As measured, LaAlO3 (R-3c) has a linear thermal expansion coefficient of 10 10⁻⁶/K (perovskite, pseudocubic cell). At the r2SCAN level, rhombohedral perovskite LaAlO₃ shows an average linear thermal expansion coefficient at room temperature of 8.0 ×10⁻⁶ K⁻¹, a mean αL (300–1000 K) of 9.6 ×10⁻⁶ K⁻¹, a fully quasi-harmonic thermal expansion coefficient at room temperature of 8.3 ×10⁻⁶ K⁻¹, a mean Gruneisen coefficient γ(300 K) of 1.64, a (∂P/∂T)_V at room temperature of 4.7 MPa/K and a zero-point lattice expansion ΔV/V of 0.80 % of volume.

According to r2SCAN+rVV10, SrPtSb [P6̄m2] has an average linear thermal expansion coefficient at room temperature of 12.2 ×10⁻⁶ K⁻¹, a fully quasi-harmonic thermal expansion coefficient at room temperature of 13.0 ×10⁻⁶ K⁻¹, an electronic thermal expansion coefficient αel of 0.2 ×10⁻⁶ K⁻¹, a mean Gruneisen coefficient γ(300 K) of 1.40, a (∂P/∂T)_V at room temperature of 2.2 MPa/K and a zero-point lattice expansion ΔV/V of 0.28 % of volume.

According to r2SCAN, BaAl4Sb2O12 [I4/m] has an average linear thermal expansion coefficient at room temperature of 5.9 ×10⁻⁶ K⁻¹, a mean αL (300–1000 K) of 7.6 ×10⁻⁶ K⁻¹, a fully quasi-harmonic thermal expansion coefficient at room temperature of 6.1 ×10⁻⁶ K⁻¹, a mean Gruneisen coefficient γ(300 K) of 1.11, a (∂P/∂T)_V at room temperature of 2.8 MPa/K and a zero-point lattice expansion ΔV/V of 0.78 % of volume.

At the r2SCAN level, Ba₃Rh(CN)₃ [P6₃/m] shows an average linear thermal expansion coefficient at room temperature of 10.9 ×10⁻⁶ K⁻¹, a fully quasi-harmonic thermal expansion coefficient at room temperature of 11.6 ×10⁻⁶ K⁻¹, a mean Gruneisen coefficient γ(300 K) of 1.14, a (∂P/∂T)_V at room temperature of 1.7 MPa/K, a zero-point lattice expansion ΔV/V of 0.60 % of volume and a 300 K volume of 21.92 Å³ per atom.